{"formula": "ZnMn2GeO6", "sg": "R3", "case": "at 600 K", "xc": "r²SCAN+U", "lattice thermal conductivity within one 100 nm grain (a) [W/(m K)]": 3.0, "lattice thermal conductivity within one 100 nm grain (b) [W/(m K)]": 3.0, "lattice thermal conductivity within one 100 nm grain (c) [W/(m K)]": 1.9}
{"formula": "magnesium orthovanadate", "sg": "R-3m, rhombohedral", "case": "at 600 K", "xc": "r2SCAN", "lattice thermal conductivity within one 100 nm grain (a) [W/(m K)]": 3.9, "lattice thermal conductivity within one 100 nm grain (b) [W/(m K)]": 3.9, "lattice thermal conductivity within one 100 nm grain (c) [W/(m K)]": 4.0}
{"formula": "NiSeO4·H2O", "sg": "C2/c", "case": "at 300 K", "xc": "r²SCAN+U", "lattice thermal conductivity within one 100 nm grain (a) [W/(m K)]": 3.9, "lattice thermal conductivity within one 100 nm grain (b) [W/(m K)]": 3.4, "lattice thermal conductivity within one 100 nm grain (c) [W/(m K)]": 2.3}
{"formula": "Gd2MoO6", "sg": "I4_1/acd, tetragonal", "case": "at 600 K", "xc": "r2SCAN", "lattice thermal conductivity within one 100 nm grain (a) [W/(m K)]": 2.1, "lattice thermal conductivity within one 100 nm grain (b) [W/(m K)]": 2.1, "lattice thermal conductivity within one 100 nm grain (c) [W/(m K)]": 1.1}
{"formula": "double perovskite Sr2CaIrO6", "case": "at 300 K", "xc": "r2SCAN", "lattice thermal conductivity within one 100 nm grain (a) [W/(m K)]": 2.2, "lattice thermal conductivity within one 100 nm grain (b) [W/(m K)]": 2.0, "lattice thermal conductivity within one 100 nm grain (c) [W/(m K)]": 2.3}
{"formula": "LuMoO4Cl", "sg": "P-1, triclinic", "case": "at 600 K", "xc": "r2SCAN", "lattice thermal conductivity within one 100 nm grain (a) [W/(m K)]": 1.3, "lattice thermal conductivity within one 100 nm grain (b) [W/(m K)]": 1.4, "lattice thermal conductivity within one 100 nm grain (c) [W/(m K)]": 1.4}
{"formula": "LaMg2H7", "sg": "P4_12_12, tetragonal", "case": "at 300 K", "xc": "r2SCAN", "lattice thermal conductivity within one 100 nm grain (a) [W/(m K)]": 4.1, "lattice thermal conductivity within one 100 nm grain (b) [W/(m K)]": 4.1, "lattice thermal conductivity within one 100 nm grain (c) [W/(m K)]": 3.5}
{"formula": "SrLaMgTaO6", "sg": "Pc, monoclinic", "case": "at 300 K", "xc": "r2SCAN", "lattice thermal conductivity within one 100 nm grain (a) [W/(m K)]": 2.4, "lattice thermal conductivity within one 100 nm grain (b) [W/(m K)]": 2.1, "lattice thermal conductivity within one 100 nm grain (c) [W/(m K)]": 2.4}
{"formula": "FeAuF6", "sg": "R-3, rhombohedral", "case": "at 300 K", "xc": "r²SCAN+U", "lattice thermal conductivity within one 100 nm grain (a) [W/(m K)]": 4.0, "lattice thermal conductivity within one 100 nm grain (b) [W/(m K)]": 4.0, "lattice thermal conductivity within one 100 nm grain (c) [W/(m K)]": 5.6}
{"formula": "Zn2ZrF8", "sg": "C2/m, monoclinic", "case": "at 300 K", "xc": "r2SCAN", "lattice thermal conductivity within one 100 nm grain (a) [W/(m K)]": 1.8, "lattice thermal conductivity within one 100 nm grain (b) [W/(m K)]": 2.5, "lattice thermal conductivity within one 100 nm grain (c) [W/(m K)]": 1.9}
{"formula": "KAlP4O12", "sg": "C2/m, monoclinic", "case": "at 600 K", "xc": "r2SCAN", "lattice thermal conductivity within one 100 nm grain (b) [W/(m K)]": 1.1}
{"formula": "AgWSbO6", "sg": "P-31c", "case": "at 300 K", "xc": "r2SCAN", "lattice thermal conductivity within one 100 nm grain (a) [W/(m K)]": 2.5, "lattice thermal conductivity within one 100 nm grain (b) [W/(m K)]": 2.5, "lattice thermal conductivity within one 100 nm grain (c) [W/(m K)]": 0.74}